First-principles data

| Crystal | Space group | Theory | Result |
|---|---|---|---|
| hexagonal La3CoWO6S3 | No. 176 | r²SCAN | centre of the most intense infrared absorption band 332 cm⁻¹; IR intensity of the most intense mode 2465 km/mol; total integrated IR intensity 12268 km/mol; max. polar LO freq. 635 cm⁻¹ |
| Sr$_{8}$In$_{2}$Ge | C2/m, #12 | r²SCAN | per-atom electron population of the occupied Ge(4p) states 4.2; DOS-weighted average of E − E$_{F}$ over occupied Ge 4p states -1.56 eV |
| LiFeF$_{6}$ | P312, #149 | PBEsol+U | lowest q = 0 optical phonon frequency ν$_{opt}$ (minus sign if imaginary) 94.33 cm⁻¹ |
| 2H-NbSe$_{2}$ | P6$_{3}$/mmc, #194 | optB86b-vdW | total magnetic moment per atom 0.0 μB/atom |
| C$_{14}$H$_{16}$ | P-1, #2 | r2SCAN+rVV10 | shear modulus μ 6.4 GPa; Young's modulus 16.2 GPa; Poisson's ratio 0.26; density 1.26 g/cc; B 11.0 GPa; universal anisotropic index 1.9 |
| La3Ir2Zn3 | Cmcm | Meep, on r2SCAN | polarization extinction ratio (PER) of the wire grid at 365 nm 28.0 dB; wire-grid transmission for the passed polarisation at 365 nm 67 % |
| ScHfMo$_{4}$ | F-43m, #216 | r²SCAN | DOS at the Fermi level (SOC included) 0.72 per eV per atom |
| Rh$_{2}$VSi | I4/mmm, #139 | r²SCAN | Bader partial charge averaged over Rh sites -0.74 e; Bader partial charge averaged over V sites 1.22 e; Bader partial charge averaged over Si sites 0.26 e |